Calculated properties

When BaNp4O12 [C2/m] is calculated with DFT-r2SCAN, the calculated band gap is 0.0 eV.
We ran DD-r2SCANH with spin-orbit coupling on Sr4As2O [I4/mmm, #139] and found that its calculated band gap is 2.2 eV.
We ran r2SCAN+rVV10 on HgSn2Se3 [R3m, #160] and found that its calculated band gap is 0.3 eV.
When MgAl2GeO6 [P-3m1, #164] is calculated with rev-vdW-DF2, the calculated band gap is 0.0 eV.
We ran DFT-HSE06 on KMnThS3 [Cmcm, #63] and found that its calculated band gap is 0.0 eV.
We ran DFT-HSE06 on C12H21NO3S [P2_1, #4] and found that its calculated band gap is 6.2 eV.
When AlAs (zincblende, F-43m) is measured, the band gap is 2.15 eV (300 K, indirect). When wurtzite aluminum arsenide [P6_3mc, #186] is calculated with DFT-HSE06, the calculated band gap is 2.4 eV.
When Mg4PdBi(001) surface [C2/c, #15] (10.5 Å thick layer) is calculated with DFT-HSE06, the calculated band gap is 0.0 eV.
When InTi4S8 [R-3m, #166] is calculated with DFT-r2SCAN, the calculated band gap is 0.0 eV.
We ran DFT-HSE06 on LaCr4N4 [I4/m, #87] and found that its calculated band gap is 0.0 eV.
When Au2CdI4 [I-42m, #121] is calculated with BEEF-vdW, the calculated band gap is 1.0 eV.
When KLaO2 [R-3m, #166] is calculated with GW (G0W0@r2SCAN), the calculated band gap is 5.9 eV.
We ran DD-r2SCANH with spin-orbit coupling on Li2Ga7 [Cm, #8] and found that its calculated band gap is 0.3 eV.
We ran r2SCAN+rVV10 on Rb2Se2S [Cmc2_1, #36] and found that its calculated band gap is 1.1 eV.
We ran DFT-HSE06 on NaScSi2O6 pyroxene and found that its calculated band gap is 7.1 eV.
When FeC4O4 [Ibam] is calculated with rVV10, the calculated band gap is 1.9 eV.